LaCeO2Se (space group P3m1) | r2SCAN meta-GGA | field gradient Vzz (La) -1.48 ×10²¹ V/m² | field gradient's asymmetry (La) 0.00 | quadrupole coupling size (La) 7.38 MHz | highest NQR line (La) 1.58 MHz | field gradient Vzz (Se) 4.32 ×10²¹ V/m² | field gradient's asymmetry (Se) 0.00
CsRb2Sn2F7 (space group C2/m) | r2SCAN meta-GGA | field gradient Vzz (Cs) 6.28 ×10²¹ V/m² | field gradient's asymmetry (Cs) 0.97 | quadrupole coupling size (Cs) 0.520 MHz | highest NQR line (Cs) 0.100 MHz | field gradient Vzz (Rb) 5.09 ×10²¹ V/m² | field gradient's asymmetry (Rb) 0.12
VRhGa (space group P63/mmc) | r2SCAN meta-GGA | field gradient Vzz (V) -1.96 ×10²¹ V/m² | field gradient's asymmetry (V) 0.00 | quadrupole coupling size (V) 2.47 MHz | highest NQR line (V) 0.528 MHz | field gradient Vzz (Rh) 3.76 ×10²¹ V/m² | field gradient's asymmetry (Rh) 0.00
melilite-type Pr2Be2GeO7 | r2SCAN meta-GGA | field gradient Vzz (Be) -0.49 ×10²¹ V/m² | field gradient's asymmetry (Be) 0.59 | quadrupole coupling size (Be) 0.622 MHz | highest NQR line (Be) 0.329 MHz | field gradient Vzz (Ge) 2.18 ×10²¹ V/m² | field gradient's asymmetry (Ge) 0.00
CaRu2Ga2C (space group P4/mmm) | r2SCAN meta-GGA | field gradient Vzz (C) 3.72 ×10²¹ V/m² | field gradient's asymmetry (C) 0.00
Hf6RhIn2 (space group P-62m) | r2SCAN meta-GGA | field gradient Vzz (Rh) 20.4 ×10²¹ V/m² | field gradient's asymmetry (Rh) 0.00 | field gradient Vzz (In) 16.4 ×10²¹ V/m² | field gradient's asymmetry (In) 0.00 | quadrupole coupling size (In) 307 MHz | highest NQR line (In) 51.2 MHz
Cu2HgI3Br (space group Cm) | r2SCAN+rVV10 | field gradient Vzz (Cu) 0.41 ×10²¹ V/m² | field gradient's asymmetry (Cu) 0.97 | quadrupole coupling size (Cu) 2.19 MHz | highest NQR line (Cu) 1.26 MHz | field gradient Vzz (Br) -19.4 ×10²¹ V/m² | field gradient's asymmetry (Br) 0.49
Cs2CdTiS4 (space group Fddd) | r2SCAN+rVV10 | field gradient Vzz (Ti) -0.86 ×10²¹ V/m² | field gradient's asymmetry (Ti) 0.95 | quadrupole coupling size (Ti) 5.12 MHz | highest NQR line (Ti) 0.991 MHz | field gradient Vzz (S) 5.88 ×10²¹ V/m² | field gradient's asymmetry (S) 0.25